When MnSnSe4 (P-1) is calculated with r2SCAN+rVV10, the lattice constant a is 3.724 Å, the unit-cell edge length b is 6.444 Å, the unit cell dimension c is 6.921 Å, the calculated density is 5.702 g/cm3, the mean nearest-neighbour (NN) spacing is 2.548 Å and the avg. distance from Mn to its 6 NNs is 2.527 Å.

When C₃₄H₄₂N₆NiS₄ (P1̄) is calculated with r2SCAN+D3(BJ) (remark: doubtful: two programs disagree under rVV10), the lattice constant a is 7.133 Å.

We ran r2SCAN on Ir replacing Cr (Ir_{Cr}) in TiCr₂ intermetallic (Fd3̄m) (1 out of 16) and found that its lattice constant a is 6.835 Å, its ⟨d⟩ from the doped site to its 6 NNs is 2.495 Å and its relative change in volume per atom is 1.164 %.

When Al replacing Ni (Al_{Ni}) in ZrNiGeAs (P4/nmm) (1 out of 8) is calculated with r2SCAN, the lattice constant a is 3.714 Å, the unit cell dimension c is 9.411 Å, the ⟨d⟩ from the doped site to its 8 NNs is 2.504 Å and the relative change in volume per atom is 0.781 %.